Computed values

We ran PBEsol+DMFT on tetragonal VIr2Rh [P4/mmm] (+2% biaxial strain in the (110) plane) and found that its electronic specific heat coefficient is 5.756 mJ/(mol K²).
When a (001)-oriented surface of orthorhombic SrMg2Rh [Cmcm] (4.0 Å film) is calculated with PBEsol+DMFT, the electronic specific heat coefficient is 4.480 mJ/(mol K²).
When TiTa2Se6 [C2/m] is calculated with r2SCAN+rVV10, the energy above the convex hull is 19 meV atom⁻¹, the cohesive energy Ec is 5.24 eV per atom, the density of states at the Fermi level is 0.45 per eV per atom, the bare Sommerfeld coefficient is 9.45 mJ/(mol K²), the density ρ is 7.21 g/cm^3 and the ΔHf (incl. SOC) is -1.039 eV per atom.
When TaTiCo6 [Pmm2] (+2% biaxial strain in the (001) plane) is calculated with PBEsol+DMFT, the electronic specific heat coefficient is 39.688 mJ/(mol K²).
When tetragonal Pd2Co3Pt2Ni [I-4m2] is calculated with PBEsol+DMFT, the electronic specific heat coefficient is 222.64 mJ/(mol K²).
When BiInTa2O8 [P-1] is calculated with r2SCAN, the S_vib(50 K) is 23 J/(mol K), the S_vib(100 K) is 74 J/(mol K), the S_vib(200 K) is 176 J/(mol K), the S_vib(298 K) is 262 J/(mol K), the S_vib(600 K) is 443 J/(mol K) and the S_vib(1000 K) is 589 J/(mol K).
We ran r2SCAN on tetragonal AuNpN [P4/nmm] and found that its energy above the convex hull is 0.0 meV atom⁻¹, its cohesive energy Ec is 5.33 eV per atom, its density of states at the Fermi level is 0.43 per eV per atom, its bare Sommerfeld coefficient is 3.03 mJ/(mol K²), its density ρ is 13.66 g/cm^3 and its ΔHf (incl. SOC) is -1.141 eV per atom.
When tetragonal Pd5Cu4In [P4/mmm] is calculated with r2SCAN, the energy above the convex hull is 33 meV atom⁻¹, the cohesive energy Ec is 4.08 eV per atom, the density of states at the Fermi level is 0.25 per eV per atom, the bare Sommerfeld coefficient is 5.8 mJ/(mol K²) and the density ρ is 10.68 g/cm^3.
When rock-salt HfC [Fm-3m] is calculated with PBEsol, harmonic, at constant volume, the harmonic lattice specific heat at 298 K computed with the PBEsol functional is 37.4 J/(mol K). Measurements on HfC (Fm-3m) find a heat capacity of 34.43 J/(mol K) (298 K).
When hexagonal Pd2Te [P63/mmc] is calculated with PBEsol+DMFT, the electronic specific heat coefficient is 4.254 mJ/(mol K²).
When amorphous As49Ge21Te20S10 is calculated with r2SCAN+rVV10 (remark: a learned potential made the glass), the S_vib at T = 300 K is 4.69 k_B per atom and the zero-point energy is 28.3 meV atom⁻¹.
When orthorhombic Ba2PtCuAl4 [Amm2] is calculated with r2SCAN, the energy above the convex hull is 7 meV atom⁻¹, the cohesive energy Ec is 4.08 eV per atom, the density of states at the Fermi level is 0.50 per eV per atom, the bare Sommerfeld coefficient is 9.44 mJ/(mol K²), the density ρ is 5.52 g/cm^3 and the ΔHf (incl. SOC) is -0.576 eV per atom.
When trigonal Nd2O2Se [P-3m1] is calculated with r2SCAN, the CV at 50 K is 27.0 J/(mol K), the CV at 100 K is 61.5 J/(mol K), the CV at 200 K is 96.0 J/(mol K), the CV at 298 K is 109.5 J/(mol K), the CV at 600 K is 120.5 J/(mol K) and the CV at 1000 K is 123.0 J/(mol K).
We ran r2SCAN on tetragonal V4MnRu5 [P4/mmm] and found that its energy above the convex hull is 13 meV atom⁻¹, its cohesive energy Ec is 5.66 eV per atom, its density of states at the Fermi level is 0.77 per eV per atom, its bare Sommerfeld coefficient is 18.1 mJ/(mol K²) and its density ρ is 9.40 g/cm^3.
When rhombohedral Ba2Sr3Al9 [R-3m] is calculated with r2SCAN, the energy above the convex hull is 19 meV atom⁻¹, the cohesive energy Ec is 3.27 eV per atom, the density of states at the Fermi level is 0.51 per eV per atom, the bare Sommerfeld coefficient is 16.8 mJ/(mol K²) and the density ρ is 3.51 g/cm^3.
When hexagonal Zr2GaN [P63/mmc] is calculated with r2SCAN, the energy above the convex hull is 69 meV atom⁻¹, the cohesive energy Ec is 6.02 eV per atom, the density of states at the Fermi level is 0.31 per eV per atom, the bare Sommerfeld coefficient is 2.92 mJ/(mol K²) and the density ρ is 6.86 g/cm^3.
When orthorhombic Sr2Bi2O7 [Imma] is calculated with r2SCAN, the S_vib(50 K) is 25 J/(mol K), the S_vib(100 K) is 81 J/(mol K), the S_vib(200 K) is 186 J/(mol K), the S_vib(298 K) is 270 J/(mol K), the S_vib(600 K) is 441 J/(mol K) and the S_vib(1000 K) is 576 J/(mol K).
When orthorhombic CuCoTiSe4 [Imma] is calculated with PBEsol+DMFT, the electronic specific heat coefficient is 4.571 mJ/(mol K²).
When pyrite-type PtAs2 is calculated with PET-OMAD-S (machine-learned potential), the lowest zone-center optical phonon frequency (negative if imaginary) is 99.82 cm-1, the mean linear thermal expansivity at 300 K is 7.770 ×10⁻⁶ K⁻¹, the Grüneisen coefficient at a temperature of 300 K is 1.531, the Cp at 300 K is 70.50 J/(mol K) and the 298.15 K entropy is 92.64 J/(mol K).
When hexagonal Ti3Pd3GeSi2 [P-62m] is calculated with PBEsol+DMFT, the electronic specific heat coefficient is 13.869 mJ/(mol K²).
We ran r2SCAN+DMFT at 600 K with a fixed double counting on V8MoTc2 [C2/m] and found that its magnetic-ion share of the DMFT DOS at the gap edge where that share is smaller (0 if gapless or if a wide band sets the gap) is 0.00 % and its electronic heat capacity coefficient by DMFT is 27.7 mJ/(mol K²).
When the (11-20) surface of ZrFeSb [P63mc] (4.3 Å film) is calculated with PBEsol+DMFT, the electronic specific heat coefficient is 34.41 mJ/(mol K²).
We ran PBEsol+DMFT on tetragonal NbRu5PtAl5 [I-4m2] and found that its electronic specific heat coefficient is 9.71 mJ/(mol K²).
We ran PBEsol+DMFT on cubic Co7In [Fm-3m] (at 2.5 GPa) and found that its electronic specific heat coefficient is 100.64 mJ/(mol K²).
We ran r2SCAN on BaSr(CO3)2 [C2/c] and found that its CV at 50 K is 45 J/(mol K), its CV at 100 K is 98 J/(mol K), its CV at 200 K is 140 J/(mol K), its CV at 298 K is 164 J/(mol K), its CV at 600 K is 209 J/(mol K) and its CV at 1000 K is 231 J/(mol K).
We ran r2SCAN on orthorhombic MnFe6Si [Cmmm] and found that its energy above the convex hull is 84 meV atom⁻¹, its cohesive energy Ec is 4.54 eV per atom, its density of states at the Fermi level is 0.53 per eV per atom, its bare Sommerfeld coefficient is 9.92 mJ/(mol K²) and its density ρ is 7.47 g/cm^3.
When monoclinic Zr3Au2Ga4 [C2/m] is calculated with r2SCAN, the energy above the convex hull is 46 meV atom⁻¹, the cohesive energy Ec is 4.54 eV per atom, the density of states at the Fermi level is 0.44 per eV per atom, the bare Sommerfeld coefficient is 9.36 mJ/(mol K²), the density ρ is 9.67 g/cm^3 and the ΔHf (incl. SOC) is -0.640 eV per atom.
When Be2Si2AsP3 [C2] is calculated with r2SCAN, the S_vib(50 K) is 5.6 J/(mol K), the S_vib(100 K) is 28.8 J/(mol K), the S_vib(200 K) is 87.2 J/(mol K), the S_vib(298 K) is 141.6 J/(mol K), the S_vib(600 K) is 261.6 J/(mol K) and the S_vib(1000 K) is 359.2 J/(mol K).
We ran r2SCAN on hexagonal TiPo [P63/mmc] and found that its cohesive energy Ec is 3.81 eV per atom, its density of states at the Fermi level is 0.69 per eV per atom, its bare Sommerfeld coefficient is 3.28 mJ/(mol K²), its density ρ is 8.14 g/cm^3 and its ΔHf (incl. SOC) is -0.273 eV per atom.
We ran PBEsol+DMFT on rhombohedral Ni4Cu3 [R3] and found that its electronic specific heat coefficient is 48.699 mJ/(mol K²).
We ran PBEsol+DMFT on trigonal PdNi2 [P-3m1] and found that its electronic specific heat coefficient is 73.41 mJ/(mol K²).
We ran r2SCAN on tetragonal ordered PdIn0.75Ga0.25 [P4/mmm] and found that its energy above the convex hull is 37 meV atom⁻¹, its cohesive energy Ec is 3.86 eV per atom, its density of states at the Fermi level is 0.34 per eV per atom, its bare Sommerfeld coefficient is 1.62 mJ/(mol K²) and its density ρ is 10.43 g/cm^3.